Calculated properties

With HSE06 + spin-orbit coupling, we obtain for p-type transport in YInTeO6 (space group #163) (remark: The holes are so heavy that they may hop rather than move in bands, which the calculation assumes) a Seebeck coefficient at 600 K (doping 1e+18 per cm³) of 883 μV/K, a Seebeck coefficient at 600 K (doping 1e+19 per cm³) of 684 μV/K, a Seebeck coefficient at 600 K (doping 1e+20 per cm³) of 486 μV/K and a Seebeck coefficient at 600 K (doping 1e+21 per cm³) of 289 μV/K.

Calculations on Nb6PdAu (space group Cmmm) with DFT (r2SCAN) yield a calculated band gap of 0.0 eV.